{"formula": "D022 MoNi3", "xc": "MACE-MPA-0 (machine-learned potential)", "conventional cell volume [Å³]": 96.09, "number of formula units Z": 2}
{"formula": "monoclinic HfZrN2", "sg": "#12", "xc": "PET-MAD-S 1.6 (machine-learned potential)", "cell volume [Å³]": 188.5, "number of formula units Z": 4}
{"formula": "TlSc3N2", "sg": "P63/mmc", "xc": "DFT (r2SCAN)", "unit-cell volume (12 atoms) [Å³]": 182.6, "volume per atom [Å³]": 15.22}
{"formula": "AgCuNiSn", "sg": "F-43m", "xc": "DFT (PBEsol)", "unit cell volume [Å³]": 239.7, "number of formula units Z": 4}
{"formula": "In2V2O7", "sg": "Fd-3m", "xc": "r2SCAN+U+rVV10", "unit cell volume (88 atoms) [Å³]": 946.9}
{"formula": "monoclinic CdIn4As4Se", "sg": "#8", "xc": "r2SCAN+rVV10", "unit cell volume [Å³]": 564.4, "number of atoms in the cell": 20, "volume per atom [Å³]": 28.22}
{"formula": "cubic ScIrFeGa", "sg": "#216", "xc": "DFT (r2SCAN)", "volume of the conventional unit cell [Å³]": 238.3, "number of formula units Z": 4}
{"formula": "monoclinic SnPtS4", "sg": "#10", "xc": "DFT (PBEsol)", "unit cell volume [Å³]": 119.1, "number of formula units Z": 1, "volume per atom [Å³]": 19.86}
{"formula": "orthorhombic Ba2SO", "sg": "#58", "xc": "DFT (r2SCAN)", "volume of the unit cell [Å³]": 218.9, "number of formula units Z": 2}
{"formula": "CdZn2S2Se", "sg": "Imm2", "xc": "Stillinger-Weber (force field)", "unit cell volume (12 atoms) [Å³]": 268.0, "volume per atom [Å³]": 22.34}
{"formula": "Ag3ZnIn8", "sg": "Pm-3m", "xc": "PET-OMat-S (machine-learned potential)", "unit cell volume (Z = 1) [Å³]": 300.5}
{"formula": "monoclinic In2AlGaP4", "sg": "#6", "xc": "DFT (PBEsol)", "unit cell volume [Å³]": 181.4, "number of formula units Z": 1}
{"formula": "ZrMoSi", "sg": "P-62m", "xc": "MACE-MPA-0 (machine-learned potential)", "unit-cell volume (9 atoms) [Å³]": 151.4}
{"formula": "orthorhombic ZrZnPbAl", "sg": "#47", "xc": "hybrid DFT (HSE06)", "unit-cell volume (Z = 1) [Å³]": 78.75}
{"formula": "monoclinic Rb8Pt2As3P", "sg": "#8", "xc": "DFT (r2SCAN)", "unit-cell volume (28 atoms) [Å³]": 1109}
{"formula": "trigonal titanium aluminide", "sg": "#164", "xc": "EAM (force field)", "remark": "doubtful: it relaxed to a cell whose proportions differ from the given one's by over 8%", "cell volume (4 atoms) [Å³]": 70.65}
{"formula": "hexagonal close-packed molybdenum", "xc": "DFT (PBEsol)", "unit-cell volume [Å³]": 31.18, "number of atoms in the cell": 2, "volume per atom [Å³]": 15.59}
{"formula": "rhombohedral MgPbS2", "sg": "#166", "xc": "DFT (r2SCAN)", "cell volume (hexagonal axes, 12 atoms) [Å³]": 264.5, "volume per atom [Å³]": 22.04}
{"formula": "In4N2PAs", "sg": "I-42m", "xc": "HISS", "unit cell volume [Å³]": 323.0, "number of atoms in the cell": 16, "volume per atom [Å³]": 20.19}
{"formula": "cubic IrCu", "sg": "#221", "xc": "DFT (PBEsol)", "cell volume [Å³]": 25.40, "number of formula units Z": 1}
{"formula": "orthorhombic TmMn3Fe4O12", "sg": "#71", "xc": "PBE+U", "unit cell volume (40 atoms) [Å³]": 423.2, "volume per atom [Å³]": 10.58}
{"formula": "Li3Bi2PS6", "sg": "P-3m1", "xc": "DFT (PBE)", "cell volume [Å³]": 239.5, "number of formula units Z": 1}
{"formula": "hexagonal FeCo2Ni", "sg": "#187", "xc": "DFT (PBE)", "cell volume (4 atoms) [Å³]": 44.41, "volume per atom [Å³]": 11.10}
{"formula": "rhombohedral CdCoS2", "sg": "#166", "xc": "r2SCAN+rVV10", "unit-cell volume (hexagonal axes, 12 atoms) [Å³]": 208.4, "volume per atom [Å³]": 17.37}